We ran LDA on Ni4CoY2Si3 (#115) and found that its net magnetic moment is 0.18 μB per atom.
We ran r2SCAN on Ti4Nb2Zn3C3 (C2/c) and found that its volume is 13.8 Å³ per atom.
We ran r2SCAN with HSE06 band edges on Zn3La in contact with a-ZrO2 (remark: a learned potential made the glass; doubtful) and found that its hole barrier is 4.272 eV.
When MoP (I41md) is calculated with r2SCAN, the resistivity at 300 K (a) is 30 μΩ cm and the resistivity at 300 K (c) is 24 μΩ cm.